DFT results

* ordered MgPd5Al0.5Ga1.5 (Amm2, orthorhombic): PBEsol unit cell volume 466.4 Å³, number of atoms in the cell 32, volume per atom 14.58 Å³
* HfZrN (Cmmm, orthorhombic): vdW-DF-cx unit cell volume (Z = 4) 186.9 Å³
* CoPd2Ni5 (Immm, orthorhombic): EAM (force field) unit cell volume (16 atoms) 196.4 Å³, volume per atom 12.28 Å³
* nitratine (NaNO3): r²SCAN unit cell volume (hexagonal axes, Z = 6) 365.7 Å³